DFT results

With DFT-PBE, we obtain for OsNbLi2O6 (R3) (remark: other calculations of this phase find no net moment) a net moment of 2.27 μB/formula unit.

Calculations on RhNiYSi2 (I-4m2) with DFT-r2SCAN yield a net moment of 0.00 μB/formula unit.

With r2SCAN+rVV10, we obtain for Zn10Hf4Sr3 (P-6m2) (remark: the magnetic order is undecided) a net moment of 0.71 μB/formula unit.

With DFT-r2SCAN, we obtain for NbTa2C3 (P63/mmc) a net moment of 0.00 μB/formula unit.